DFT results

* Ge5Si7 (P2), neutral Ge vacancy (site 3 of 3), 48-atom cell, Ge-rich: r2SCAN meta-GGA formation energy 3.84 eV
* NpNaKBr6 (P-31c, No. 163): r2SCAN+rVV10 Nv at room temperature 5.9e+20 cm⁻³, energy separation to the next valence band of the same spin 0.00 eV, depth of the opposite-spin valence-band top below the VBM 0.63 eV
* Y12Ni6Si (Im-3): r2SCAN meta-GGA magnetic moment on the nickel atom 0.06 Bohr magnetons
* YHOSe(1 0 0) surface (P2_1/m, No. 11), 20.6 Å thin film: r2SCAN meta-GGA surface IP 5.42 eV
* Al2CoFe4(0001) surface (R-3m, No. 166), 5.8 Å thin film: PBEsol+DMFT maximum dynamically screened moment of a d shell in the paramagnetic state 2.461 Bohr magnetons, max. instantaneous d moment 2.701 Bohr magnetons
* CuLaTe2 (P2_1/c, No. 14), spin-unpolarized: r2SCAN meta-GGA calculated minimum direct energy gap 0.91 eV
* In6PdSr2 (P-3m1, No. 164): r2SCAN meta-GGA hyperbolic spectral bandwidth Δ(ħω) 0.00 eV, mean imaginary part of the interband dielectric function from 800 to 2500 nm 51
* AgMg2InS4 (I-42m), interstitial H: r2SCAN with HSE06 band edges E(−/+) - E_VBM 2.08 eV, E_CBM - E(−/+) 0.73 eV